Calculated properties

| compound | symmetry | functional | computed least direct gap slope with log volume [eV] | hydrostatic bulk modulus [GPa] |
|---|---|---|---|---|
| C$_7$H$_9$ClN$_4$O$_4$S | No. 2 | r²SCAN+rVV10 | -0.91 | 16.1 |
| Bi$_4$GeS$_7$ | No. 164 | r²SCAN+rVV10 | 4.81 | 33.7 |